Mg5ZnO6 [C2/m], Al on Zn's site, in the growth that favours it most by r2SCAN with HSE06 band edges => formation energy (charge +1, Fermi level at VBM) -2.69 eV, formation energy (charge 0, Fermi level at VBM) 2.78 eV